{"compound": "Sb2AsS2", "space_group": "C2/m, #12", "method": "r2SCAN+rVV10", "unit cell volume (Z = 4) [Å³]": 490.8, "volume per atom [Å³]": 24.54}
{"compound": "aluminium monotelluride", "space_group": "R3m, #160", "method": "PBEsol+D3(BJ)", "unit cell volume (hexagonal axes) [Å³]": 345.4, "number of atoms in the cell": 12}
{"compound": "SbInSe2Te", "space_group": "R3m, #160", "method": "DFT (LDA)", "unit cell volume (hexagonal axes, Z = 3) [Å³]": 394.5}
{"compound": "MoHfN2", "space_group": "P-6m2, #187", "method": "DFT-PBEsol", "unit cell volume (Z = 1) [Å³]": 42.15, "volume per atom [Å³]": 10.54}
{"compound": "hcp cadmium metal", "method": "DFT-PBEsol", "unit cell volume [Å³]": 42.18, "number of atoms in the cell": 2}
{"compound": "LiNiPtSb", "space_group": "P4/nmm", "method": "DFT-PBEsol", "unit cell volume [Å³]": 113.8, "number of formula units Z": 2}
{"compound": "USi3", "space_group": "Pm-3m", "method": "MACE-MPA-0 (machine-learned potential)", "unit cell volume [Å³]": 65.31, "number of atoms in the cell": 4}
{"compound": "Li4CoCr3O8", "space_group": "P2/m", "method": "r2SCAN+U", "unit cell volume [Å³]": 136.6, "number of atoms in the cell": 16}
{"compound": "Ta5TiIn2", "space_group": "I4/mmm", "method": "DFT (r2SCAN)", "unit cell volume (Z = 2) [Å³]": 296.6}
{"compound": "CdMgCs2SbAs", "space_group": "I212121, #24", "method": "PET-OMat-S (machine-learned potential)", "unit cell volume [Å³]": 851.0, "number of atoms in the cell": 24}
{"compound": "Ga4PtPd3Ca2", "space_group": "P-4m2, #115", "method": "DFT (r2SCAN)", "unit cell volume [Å³]": 186.3, "number of atoms in the cell": 10}
{"compound": "Al2Mo5", "space_group": "R-3m", "method": "EAM (force field)", "unit cell volume (hexagonal axes, Z = 3) [Å³]": 339.3}
{"compound": "Zn7Cd3Cl16", "space_group": "P21/m, #11", "method": "r2SCAN+rVV10", "unit cell volume [Å³]": 1254, "number of formula units Z": 2}
{"compound": "rock-salt zirconium monocarbide", "method": "rev-vdW-DF2", "unit cell volume (8 atoms) [Å³]": 103.1}
{"compound": "Al2AgZr", "space_group": "P4/mmm, #123", "method": "EAM (force field)", "unit cell volume (4 atoms) [Å³]": 73.63}
{"compound": "GaZn2SbN4", "space_group": "P21/c, #14", "method": "r2SCAN+rVV10", "unit cell volume (Z = 4) [Å³]": 409.3}
{"compound": "3R-MoSSe", "method": "MACE-MPA-0+D3(BJ) (machine-learned potential)", "unit cell volume (hexagonal axes) [Å³]": 167.8, "number of atoms in the cell": 9, "volume per atom [Å³]": 18.65}
{"compound": "NbTi2VO8", "space_group": "Cmm2, #35", "method": "DFT (r2SCAN)", "unit cell volume [Å³]": 257.4, "number of atoms in the cell": 24, "volume per atom [Å³]": 10.72}
{"compound": "PdHfGeSi", "space_group": "Pmn21, #31", "method": "r2SCAN+D3(BJ)-ATM", "unit cell volume [Å³]": 137.3, "number of formula units Z": 2}
{"compound": "Hf2PbBaO6", "space_group": "P4/mmm, #123", "method": "DFT (r2SCAN)", "unit cell volume [Å³]": 142.1, "number of atoms in the cell": 10}
{"compound": "TaMo5Ir6", "space_group": "Pmm2", "method": "DFT (r2SCAN)", "unit cell volume [Å³]": 179.9, "number of formula units Z": 1, "volume per atom [Å³]": 14.99}
{"compound": "AuTa4C2As", "space_group": "P-6m2, #187", "method": "r2SCAN-L", "unit cell volume (Z = 1) [Å³]": 117.3}
{"compound": "Sc3InGaN5", "space_group": "Cm", "method": "SevenNet-0 (machine-learned potential)", "unit cell volume [Å³]": 230.0, "number of formula units Z": 2}
{"compound": "AuAgS", "space_group": "P21/m, #11", "method": "HSE06+D3(BJ)", "unit cell volume [Å³]": 127.6, "number of atoms in the cell": 6, "volume per atom [Å³]": 21.26}